Simulation summary

Calculations on Hf2ZrNi4Bi4 in I-42m with r2SCAN yield a highest longitudinal-optic (LO) polar mode frequency of 240 1/cm. With r2SCAN and HSE06, we obtain for SrPdRhO6 in P312 a highest longitudinal-optic (LO) polar mode frequency of 642 1/cm. With r2SCAN+U and HSE06, we obtain for Ca2HfWO6 in P21/c a highest longitudinal-optic (LO) polar mode frequency of 726 1/cm. Calculations on ZnFeSi2O6 in C2/c with r2SCAN+U and HSE06 yield a highest longitudinal-optic (LO) polar mode frequency of 1132 1/cm. Calculations on Cd₂CaSb₂ in P3̄m1, no. 164 with r2SCAN and r2SCAN+rVV10 yield a highest longitudinal-optic (LO) polar mode frequency of 194 1/cm. Calculations on rubidium ruthenate(VI) in Pnma, no. 62 with r2SCAN and HSE06 (remark: has imaginary modes) yield a highest longitudinal-optic (LO) polar mode frequency of 859 1/cm. With r2SCAN+U and HSE06, we obtain for VRb₃F₆ in C2/m, no. 12 a highest longitudinal-optic (LO) polar mode frequency of 562 1/cm. With r2SCAN and r2SCAN+rVV10, we obtain for InBi₂S₄Cl in C2/m, no. 12 a highest longitudinal-optic (LO) polar mode frequency of 295 1/cm. Calculations on Ti₄CaO₈ in P1̄, no. 2 with r2SCAN+U and HSE06 yield a highest longitudinal-optic (LO) polar mode frequency of 779 1/cm. With r2SCAN, we obtain for BiCoZr in F4̄3m, no. 216 a highest longitudinal-optic (LO) polar mode frequency of 267 1/cm. Calculations on Dy2OS2 in P21/c with r2SCAN yield a highest longitudinal-optic (LO) polar mode frequency of 501 1/cm. With r2SCAN, we obtain for AlGa₂ScO₆ in C2/c, no. 15 a highest longitudinal-optic (LO) polar mode frequency of 816 1/cm. With r2SCAN+U and HSE06, we obtain for LiFeSe4O10 in Pnc2 a highest longitudinal-optic (LO) polar mode frequency of 911 1/cm. Calculations on Ba₇PtB₆O₁₈ in R3̄, no. 148 with r2SCAN yield a highest longitudinal-optic (LO) polar mode frequency of 1342 1/cm. Calculations on Ba4Nb2O9 in P63/m with r2SCAN yield a highest longitudinal-optic (LO) polar mode frequency of 773 1/cm. Calculations on BeHgSe₂ in Pna2₁, no. 33 with r2SCAN yield a highest longitudinal-optic (LO) polar mode frequency of 511 1/cm.